When Sr4AuZn (space group P4/mmm) is calculated with r2SCAN meta-GGA, the bulk modulus K is 22 GPa. When cubic Ba2NiUO6 (space group Fm-3m, no. 225) is calculated with r2SCAN+U, the n(U 5f) per atom summed over filled states is 2.5, the occupied U 5f band center relative to the valence band maximum is -2.31 eV, the n(O 2p) per atom summed over filled states is 4.9 and the occupied O 2p band center relative to the valence band maximum is -2.42 eV.